Within a calculation of effective masses (r2SCAN on HSE06's structure, without spin-orbit coupling), BIBO (BiB3O6) in Pca21 (remark: or more) is found to have a mh* along the heaviest direction of 50 m_0.